Within HSE06, ordered MnCo2In1.5Ga1.5 in I4/mmm is found to have a net magnetization of 1.2 μ_B/atom.
Within r2SCAN+U, Na4MnO4 in P-1 is found to have a net magnetization of 0.3 μ_B/atom.
RbPuGeS4 in P-1 was studied in r2SCAN+rVV10, where its net magnetization equals 0.7 μ_B/atom.
Within r²SCAN, ZrCu in Pm-3m is found to have a net magnetization of 0.4 μ_B/atom.
Within r2SCAN+U, CoSiF6 in R-3 is found to have a net magnetization of 0.0 μ_B/atom.
Within r²SCAN, HfSbN in R-3m is found to have a net magnetization of 0.0 μ_B/atom.
Within r²SCAN, Ti4NiGe3 in I4/mcm is found to have a net magnetization of 0.4 μ_B/atom.
Within r²SCAN, MgNpRuO6 in P-31c is found to have a net magnetization of 0.6 μ_B/atom.
CuAu-I-type MnPd (under biaxial strain of +0.5% in the (001) plane) was studied in LDA, where its net magnetization equals 0.0 μ_B/atom.
Within PBEsol, MgVCoPd5 in P4/mmm is found to have a net magnetization of 0.2 μ_B/atom.
Within r²SCAN, ZrCo4In in F-43m is found to have a net magnetization of 1.1 μ_B/atom.
Zr2MnVPt4 in Cmmm was studied in PBEsol (remark: doubtful), where its net magnetization equals 0.3 μ_B/atom.